Simulation summary

compound & symmetry & method & result \\
\hline
RbKSb2S4 & C2 & DFT (LDA) & computed minimum direct band gap 1.627 eV \\
MgBaSb$_2$ & P4/nmm & r2SCAN+rVV10 & principal EFG component V$_{zz}$ at the Mg site 0.01 ×10²¹ V/m² \\
SrO-terminated cubic perovskite-structured SrTiO$_3$(001)–CuPd(110) interface & - & r2SCAN+rVV10 & vertical distance across the interface 2.39 Å \\
Mg4NiO5 & C2/m & vdW-DF-cx & net magnetization 0.20 μ_B/atom \\